Calculated properties

According to DFT-PBEsol, tetragonal RbInS2 (space group I-4m2) has a unit cell volume of 214.6 Å³ and a number of atoms in the cell of 8.
At the r2SCANh level, monoclinic titania (TiO2) (space group C2/m) shows a volume of the conventional unit cell (Z = 12) of 490.3 Å³.
According to DFT-PBEsol, tetragonal NbZnGa (space group P4/nmm) has a volume of the conventional unit cell (6 atoms) of 91.60 Å³.
According to MACE-MPA-0 (machine-learned potential), rhombohedral CsZnAs3O6 (space group R3) has a cell volume (hexagonal axes) of 693.5 Å³ and a number of atoms in the cell of 33.
According to N12, tetragonal NbNi2Si2 (space group I4/mmm) has a cell volume V (Z = 2) of 127.3 Å³ and a volume per atom of 12.73 Å³.
According to DFT-PBEsol, orthorhombic sodium nitrite (NaNO2) (space group Imm2) has a unit-cell volume of 106.1 Å³, a number of atoms in the cell of 8 and a volume per atom of 13.26 Å³.
According to DFT (r2SCAN), monoclinic HfTi2Si3 (space group C2) has a unit-cell volume (24 atoms) of 372.9 Å³ and a volume per atom of 15.54 Å³.
At the r2SCAN+rVV10 level, monoclinic Ga2TeSe2 (space group Cc) shows a unit-cell volume (20 atoms) of 539.8 Å³.